DFT results

* CaAgSn2Te4 (P2/m): r2SCAN+rVV10 E_form -0.59 eV per atom